Simulation summary

Q: What does r2SCANh give for YBaCsCl6 (P-6, #174)?
A: The theoretical minimum direct band gap is 5.37 eV and the density is 3.81 g/cm³.

Task: estimate the DFT-PBEsol result for Ru2Ba2Ge (Immm, #71) (wavelength: 633, thickness: 10).
Answer: color coordinate b* 1, chroma 2, solar absorptivity of a planar surface 41 %, luminous transmittance in daylight (10 nm film) 26 %, spectral bandwidth of optical hyperbolicity 0.00 eV and reflectance difference between polarizations at 633 nm 18 points

Task: estimate the DFT-r2SCAN result for La2PI2 (P-3m1, #164).
Answer: lowest principal value of ρ_e-ph at 300 K from the r2SCAN functional 36.99 μΩ-cm

Q: What does DFT-r2SCAN give for Sr3Pt3Bi4 (I-43d)?
A: The magnetic moment is 0.00 μB per atom.

Q: What does HSE03 give for Hg2SSe (P3m1)?
A: The theoretical VBM–CBM gap is 0.00 eV.

Q: What does DFT-PBE give for fluorite-type lanthanum dihydride (Fm-3m, #225) (+3% (001) biaxial strain, out-of-plane dimension fixed)?
A: The electronic density of states near the Fermi level (within about 0.2 eV) is 0.328 states/eV per atom, the average Fermi velocity is 5.034 10⁵ m/s, the E(ε) − E(0) is 11.13 meV per atom and the mean in-plane stress (negative in compression) is 3.708 GPa.

Q: What does DFT-r2SCAN give for B substituting for Si (site 1 of 3) in Sn3Si3N8 (Pm) (1 in 6)?
A: The total magnetic moment per cell is 1 Bohr magnetons and the maximum spin magnetic moment on a single atom is 0.254 Bohr magnetons.

Task: estimate the r2SCAN+U+rVV10 result for lanthanum manganite (LaMnO3) (C2/c, #15).
Answer: density 6.71 g/cm³ and DOS at the Fermi level 0.05 per eV per atom
Experiment gives LaMnO3 (distorted perovskite, pseudocubic) a density of 6.89 g/cm³ (calculated from crystal structure).

Q: What does r2SCAN+rVV10 give for IrSbSe (Pmn21, #31)?
A: The energy relative to competing phases is 27 meV per atom.

Task: estimate the DFT (LDA) result for a two-dimensional (2D) nanosheet of PtTaS3Se (Pm, #6) (2 layers thick).
Answer: cleavage energy 0.36 J m⁻²

Task: estimate the r2SCAN+rVV10 result for BeK2Rb2As2 (R-3m, #166).
Answer: ΔE_f -0.54 eV atom⁻¹

Task: estimate the r2SCAN+U+rVV10 result for TiRbCl4 (Cmcm, #63).
Answer: density 2.76 g/cm³ and energy relative to competing phases 57 meV per atom

Task: estimate the LDA (VWN)+SOC result for GaAg2Sc (Fm-3m, #225).
Answer: electronic density of states near the Fermi level (within about 0.2 eV) 0.369 states/eV per atom and average Fermi velocity 6.376 10⁵ m/s

Task: estimate the DFT (LDA) result for CuPt-ordered InAlP2 (R3m).
Answer: orientationally averaged effective hole mass (harmonic average) 0.249 m_e

Q: What does DFT-PBE give for Mo3Si2 (P4/mbm, #127) (nonmagnetic calculation)?
A: The theoretical VBM–CBM gap is 0.00 eV.

Task: estimate the DFT-r2SCAN result for Ir2ULu (Fm-3m, #225).
Answer: atomic volume 19.5 Å³/atom

Task: estimate the HSE06, with the vacuum from r2SCAN result for the (110) surface of MgHgGeS4 (I-4).
Answer: surface ionization energy (HSE06) 8.19 eV and surface EA (HSE06) 5.54 eV

Q: What does Boltzmann equation in PET-OMat, on a structure that the potential relaxed and DFT didn't give for neodymium pyrogermanate (Nd2Ge2O7) (P21/c, #14) (temperature: 300)?
A: The ratio of coherences' conductivity κ_C to total lattice thermal conductivity at 300 K (Boltzmann equation, machine-learned force field) is 20 %, the τ_4ph⁻¹/τ_tot⁻¹ for heat-carrying phonons at T = 300 K (machine-learned potential, Boltzmann equation) is 3 % and the Λ at κ_cum/κ_L = 0.5 (MLP-based phonon BTE, 300 K) is 13.3 nm.

Q: What does DFT-r2SCAN give for NaBiTc2O6 (R3)?
A: The ΔE_f is -1.61 eV atom⁻¹.

Task: estimate the DFT-r2SCAN result for Li4Sn (Fm-3m).
Answer: magnetic moment 0.00 μB per atom

Task: estimate the DFT-r2SCAN result for Au3Cs (R-3m, #166).
Answer: solar absorptivity of a planar surface 42 %, localized surface plasmon resonance quality factor −ε_1/ε_2 at 555 nm 1.04, optical reflectivity at a wavelength of 555 nm 51 % and reflectance difference between polarizations at 555 nm 59 points

Q: What does GW (G0W0 from PBE) give for hexagonal lithium phosphide (-2% (0001) biaxial strain)?
A: The theoretical direct gap E_g,dir is 2.936 eV.

Task: estimate the DFT-PBEsol result for TaTiGe2 (P4mm, #99) (same cell size and shape as TiMoGe2).
Answer: ab-plane ρ × λ 7.559 10⁻¹⁶ Ω m² and product of resistivity and electron mean free path along the c direction 18.20 10⁻¹⁶ Ω m²

Q: What does DFT-PBEsol give for Ru5Mo (P-6m2, #187)?
A: The atomic volume is 13.7 Å³/atom.